Calculated properties

* AgCd2GaS4 (I-42m): DFT (LDA) cell volume 358.3 Å³, number of formula units Z 2